Crystal	Space group	System	Method	Remark	Result
BaMgBiF	No. 129	hole transport	r²SCAN+SOC	The undoped crystal's own electrons and holes change the coefficient by 10 μV/K or more up to 10¹⁸ per cm³ at 900 K, and the second set's often at heavier doping and lower temperature too. Those values hang on the gap, and on giving electrons and holes the same relaxation time. r2SCAN usually makes a gap too narrow. HSE06 gives these bands a gap of 0.90 eV	Seebeck coefficient (1e+18 cm⁻³ doping, 300 K) 458 μV/K; Seebeck coefficient (1e+19 cm⁻³ doping, 300 K) 260 μV/K; Seebeck coefficient (1e+20 cm⁻³ doping, 300 K) 79 μV/K; Seebeck coefficient (1e+21 cm⁻³ doping, 300 K) 40 μV/K
tetragonal indium bismuthide (001) on top of rhombohedral Ge₄As₂Te₇(0001)	-	-	r²SCAN+rVV10	this method failed a lab check: work of separation	separation work 0.34 J/m^2
KPbFe₂I₈	No. 1	-	r²SCAN+U+rVV10	-	electron effective mass at 5° from the b axis 5.0 m_e; m_e* at 18° from [101̄] 24 m_e
Ag₁₀Si₃S₁₁	No. 2	vacant silicon site, site 2i at 0.19 0.18 0.06	r²SCAN with HSE06 band edges	-	number of unpaired electrons in the +2 charge state 0.00; number of unpaired electrons in the 0 charge state 0.00; number of unpaired electrons in the -2 charge state 0.00; number of unpaired electrons in the -3 charge state 1; number of unpaired electrons in the -4 charge state 0.00
Sc4Sb2PTe	P4/mmm	-	PET-OMAD-S (machine-learned potential)	-	E_form -1.13 eV per atom
Cd₂(SO₄)(OH)₂	No. 15	carbon substitutional on oxygen, site 8f at 0.11 0.42 0.41, in the growth that favours it most	r²SCAN with HSE06 band edges	-	formation energy at the VBM for charge state +2 0.04 eV; formation energy at the VBM for charge state +1 2.28 eV; formation energy at the VBM for charge state -1 9.08 eV; formation energy at the VBM for charge state -2 13.13 eV
La3B2N5	P21/c	-	r²SCAN	-	hole effective mass at 24 degrees from the direction perpendicular to the ab plane 2.7 m_e; m_h* (∥ b) 2.8 m_e; effective mass of holes in a direction inclined at 15° to [101] 3.5 m_e
LuNi2Si2	I4/mmm	(103) surface, no spin	r²SCAN	-	surface energy per unit area 1.65 J/m^2